First-principles data

Cu4As2S [P4/mmm] was studied in PET-OMat-S (machine-learned potential), where its cell volume V (Z = 1) equals 119.8 Å³.